Computed values

| Crystal | Symmetry | Theory | Result |
|---|---|---|---|
| Ba2 Cu1 Pd6 Sb1 | C2/m, monoclinic | DFT-r2SCAN | mean Bader basin volume (Ba) 26.5 Å³; mean Bader basin volume (Pd) 22.0 Å³; mean Bader basin volume (Cu) 16.1 Å³; mean Bader basin volume (Sb) 23.7 Å³ |
| Co1 Gd6 Te2 | P-62m, hexagonal | r2SCAN+rVV10 | mean Bader basin volume (Gd) 23.4 Å³; mean Bader basin volume (Co) 28.0 Å³; mean Bader basin volume (Te) 37.1 Å³ |
| Al1 Ir1 Mn1 Pd1 | I-4m2, tetragonal | DFT-r2SCAN | mean Bader basin volume (Mn) 9.9 Å³; mean Bader basin volume (Ir) 23.0 Å³; mean Bader basin volume (Pd) 17.7 Å³; mean Bader basin volume (Al) 5.6 Å³ |
| Ba3 Pu1 Se7 | Imm2, orthorhombic | r2SCAN+rVV10 | mean Bader basin volume (Ba) 27.1 Å³; mean Bader basin volume (Pu) 19.5 Å³; mean Bader basin volume (Se) 33.6 Å³ |
| Fe1 Pd3 Pt2 | Cmmm, orthorhombic | DFT-r2SCAN | mean Bader basin volume (Fe) 10.1 Å³; mean Bader basin volume (Pd) 14.6 Å³; mean Bader basin volume (Pt) 17.1 Å³ |
| Al2 Ba1 Ni3 | P6/mmm, hexagonal | DFT-r2SCAN | mean Bader basin volume (Ba) 23.2 Å³; mean Bader basin volume (Ni) 19.4 Å³; mean Bader basin volume (Al) 9.1 Å³ |
| Cs2 La1 Np3 O12 | C2/m, monoclinic | r2SCAN+U | mean Bader basin volume (Cs) 40.8 Å³; mean Bader basin volume (La) 19.2 Å³; mean Bader basin volume (Np) 13.8 Å³; mean Bader basin volume (O) 17.0 Å³ |
| LiMo2SbO8 | C2/c | DFT-r2SCAN | mean Bader basin volume (Li) 3.1 Å³; mean Bader basin volume (Mo) 9.0 Å³; mean Bader basin volume (Sb) 18.3 Å³; mean Bader basin volume (O) 13.4 Å³ |